With r²SCAN, we obtain for Sr4Zn2In (R-3m) a ΔE_hull of 79 meV/atom, a cohesive energy E_c of 2.02 eV atom⁻¹, a density of states at the Fermi level of 0.78 per eV per atom, an unenhanced Sommerfeld coefficient γ of 12.88 mJ/(mol K²) and a density ρ of 4.05 g/cc. With r²SCAN, we obtain for Al7Au3Gd (R-3c) a ΔE_hull of 2 meV/atom, a cohesive energy E_c of 4.14 eV atom⁻¹, a density of states at the Fermi level of 0.18 per eV per atom, an unenhanced Sommerfeld coefficient γ of 4.7 mJ/(mol K²), a density ρ of 7.88 g/cc and a formation energy per atom including spin-orbit coupling of -0.588 eV atom⁻¹. With r²SCAN, we obtain for Cu2Sc2Sn (P4/mbm) a ΔE_hull of 25 meV/atom, a cohesive energy E_c of 4.29 eV atom⁻¹, a density of states at the Fermi level of 0.41 per eV per atom, an unenhanced Sommerfeld coefficient γ of 4.85 mJ/(mol K²), a density ρ of 6.25 g/cc and a formation energy per atom including spin-orbit coupling of -0.465 eV atom⁻¹. With r²SCAN, we obtain for AgB4Pd12 (Im-3) a ΔE_hull of 58 meV/atom, a cohesive energy E_c of 4.71 eV atom⁻¹, a density of states at the Fermi level of 0.40 per eV per atom, an unenhanced Sommerfeld coefficient γ of 16.0 mJ/(mol K²) and a density ρ of 10.07 g/cc. With r²SCAN, we obtain for B2DyIr3 (P6/mmm) (remark: 4f levels left out) a ΔE_hull of 5 meV/atom, a density of states at the Fermi level of 0.28 per eV per atom, an unenhanced Sommerfeld coefficient γ of 3.96 mJ/(mol K²), a density ρ of 15.8 g/cc and a formation energy per atom including spin-orbit coupling of -0.751 eV atom⁻¹. With r²SCAN, we obtain for Sc3CrC4 (Immm) a ΔE_hull of 0.0 meV/atom, a cohesive energy E_c of 6.31 eV atom⁻¹, a density of states at the Fermi level of 0.07 per eV per atom, an unenhanced Sommerfeld coefficient γ of 1.36 mJ/(mol K²) and a density ρ of 4.22 g/cc. With r²SCAN, we obtain for CrNi2 (C2/m) a ΔE_hull of 60 meV/atom, a cohesive energy E_c of 4.20 eV atom⁻¹, a density of states at the Fermi level of 1.13 per eV per atom, an unenhanced Sommerfeld coefficient γ of 8.01 mJ/(mol K²) and a density ρ of 8.36 g/cc. Calculations on Tm5Pd2In4 (Pbam) with r²SCAN yield a ΔE_hull of 0.0 meV/atom, a density of states at the Fermi level of 0.53 per eV per atom, an unenhanced Sommerfeld coefficient γ of 13.8 mJ/(mol K²) and a density ρ of 9.85 g/cc. With r²SCAN, we obtain for SrLaPdAg (Amm2) a ΔE_hull of 75 meV/atom, a cohesive energy E_c of 3.67 eV atom⁻¹, a density of states at the Fermi level of 0.75 per eV per atom, an unenhanced Sommerfeld coefficient γ of 7.08 mJ/(mol K²) and a density ρ of 6.51 g/cc. With r²SCAN, we obtain for Ag3Ga5La2 (Ibam) a ΔE_hull of 27 meV/atom, a cohesive energy E_c of 3.57 eV atom⁻¹, a density of states at the Fermi level of 0.43 per eV per atom, an unenhanced Sommerfeld coefficient γ of 10.1 mJ/(mol K²) and a density ρ of 7.58 g/cc. Calculations on ErFe6Ga6 (Immm) with r²SCAN yield a ΔE_hull of 0.0 meV/atom, a density of states at the Fermi level of 0.39 per eV per atom, an unenhanced Sommerfeld coefficient γ of 12.1 mJ/(mol K²), a density ρ of 8.34 g/cc and a net non-4f magnetic moment of 13.05 μB per formula unit. Calculations on YScGe (I4/mmm) with r²SCAN yield a ΔE_hull of 0.0 meV/atom, a cohesive energy E_c of 4.86 eV atom⁻¹, a density of states at the Fermi level of 0.53 per eV per atom, an unenhanced Sommerfeld coefficient γ of 3.78 mJ/(mol K²) and a density ρ of 4.91 g/cc. With r²SCAN, we obtain for ordered Hf0.8Zr0.2Rh (P4/mmm) a ΔE_hull of 74 meV/atom, a cohesive energy E_c of 6.70 eV atom⁻¹, a density of states at the Fermi level of 0.78 per eV per atom, an unenhanced Sommerfeld coefficient γ of 3.68 mJ/(mol K²), a density ρ of 12.64 g/cc and a formation energy per atom including spin-orbit coupling of -0.871 eV atom⁻¹. Calculations on La2C2Te (C2/c) with r²SCAN yield a ΔE_hull of 15 meV/atom, a cohesive energy E_c of 6.06 eV atom⁻¹, a density of states at the Fermi level of 0.17 per eV per atom, an unenhanced Sommerfeld coefficient γ of 2.00 mJ/(mol K²), a density ρ of 5.94 g/cc and a formation energy per atom including spin-orbit coupling of -0.985 eV atom⁻¹. With r2SCAN+rVV10, we obtain for SrCa2YSe4 (P2/m) a ΔE_hull of 34 meV/atom, a cohesive energy E_c of 4.93 eV atom⁻¹, a density of states at the Fermi level of 0.25 per eV per atom, an unenhanced Sommerfeld coefficient γ of 4.72 mJ/(mol K²) and a density ρ of 4.56 g/cc. With r²SCAN, we obtain for Co2NiPt3 (Cmmm) a ΔE_hull of 1 meV/atom, a cohesive energy E_c of 5.33 eV atom⁻¹, a density of states at the Fermi level of 0.75 per eV per atom, an unenhanced Sommerfeld coefficient γ of 10.56 mJ/(mol K²), a density ρ of 15.88 g/cc and a formation energy per atom including spin-orbit coupling of -0.130 eV atom⁻¹. With r²SCAN, we obtain for Pd9Sc2Sr (R-3m) a ΔE_hull of 178 meV/atom, a cohesive energy E_c of 4.48 eV atom⁻¹, a density of states at the Fermi level of 0.76 per eV per atom, an unenhanced Sommerfeld coefficient γ of 21.5 mJ/(mol K²) and a density ρ of 8.83 g/cc. With r²SCAN, we obtain for LiIr3 (Imm2) a ΔE_hull of 0.0 meV/atom, a cohesive energy E_c of 5.94 eV atom⁻¹, a density of states at the Fermi level of 0.66 per eV per atom, an unenhanced Sommerfeld coefficient γ of 6.24 mJ/(mol K²), a density ρ of 17.82 g/cc and a formation energy per atom including spin-orbit coupling of -0.202 eV atom⁻¹. With r²SCAN, we obtain for AuMg2Sn (P4/mmm) a ΔE_hull of 86 meV/atom, a cohesive energy E_c of 2.87 eV atom⁻¹, a density of states at the Fermi level of 0.32 per eV per atom, an unenhanced Sommerfeld coefficient γ of 2.96 mJ/(mol K²), a density ρ of 7.34 g/cc and a formation energy per atom including spin-orbit coupling of -0.350 eV atom⁻¹. Calculations on Tm3PbC (Pm-3m) with r²SCAN (remark: 4f levels left out) yield a ΔE_hull of 0.0 meV/atom, a density of states at the Fermi level of 0.43 per eV per atom, an unenhanced Sommerfeld coefficient γ of 5.05 mJ/(mol K²), a density ρ of 10.88 g/cc and a formation energy per atom including spin-orbit coupling of -0.739 eV atom⁻¹. With r²SCAN, we obtain for Hf3Zr3MnBi2 (P-62m) a ΔE_hull of 88 meV/atom, a cohesive energy E_c of 5.11 eV atom⁻¹, a density of states at the Fermi level of 0.47 per eV per atom, an unenhanced Sommerfeld coefficient γ of 9.90 mJ/(mol K²), a density ρ of 10.66 g/cc and a formation energy per atom including spin-orbit coupling of -0.207 eV atom⁻¹. With r²SCAN, we obtain for Mo5SbV6 (Immm) a ΔE_hull of 48 meV/atom, a cohesive energy E_c of 5.03 eV atom⁻¹, a density of states at the Fermi level of 0.60 per eV per atom, an unenhanced Sommerfeld coefficient γ of 17.0 mJ/(mol K²), a density ρ of 8.54 g/cc and a formation energy per atom including spin-orbit coupling of -0.133 eV atom⁻¹. With r2SCAN+rVV10, we obtain for Cr2MnTe6Tl2 (C2/m) a ΔE_hull of 22 meV/atom, a cohesive energy E_c of 3.19 eV atom⁻¹, a density of states at the Fermi level of 0.36 per eV per atom, an unenhanced Sommerfeld coefficient γ of 9.3 mJ/(mol K²), a density ρ of 6.83 g/cc and a formation energy per atom including spin-orbit coupling of -0.385 eV atom⁻¹. With r²SCAN, we obtain for LaMgIn3 (I-4m2) a ΔE_hull of 36 meV/atom, a cohesive energy E_c of 3.03 eV atom⁻¹, a density of states at the Fermi level of 0.59 per eV per atom, an unenhanced Sommerfeld coefficient γ of 6.95 mJ/(mol K²) and a density ρ of 6.30 g/cc.